DFT results

When SSe3TaTl3 (space group R3m) is calculated with r²SCAN+rVV10, the E_form is -0.71 eV atom⁻¹. We ran r²SCAN+D4 on BeCdSe4Zn2 (space group P-42m) and found that its E_form is -0.81 eV atom⁻¹. When RuZr5 (space group C2/m) is calculated with r2SCAN, the E_form is -0.19 eV atom⁻¹. We ran r2SCAN on InN3Ti4 (space group P63/mmc) and found that its E_form is -1.59 eV atom⁻¹. We ran LDA on Au6Hf2Ru (space group C2/m) (remark: doubtful: it includes the strain energy of another functional's geometry) and found that its E_form is -0.42 eV atom⁻¹. We ran PBEsol on B6P5As (space group Cm) and found that its E_form is -0.36 eV atom⁻¹. When Cs3Pa2Se5F2 (space group I4/mmm) is calculated with r²SCAN+rVV10, the E_form is -2.12 eV atom⁻¹. We ran r2SCAN on Ti2CoPdCu2Al2 (space group P-4m2) and found that its E_form is -0.50 eV atom⁻¹.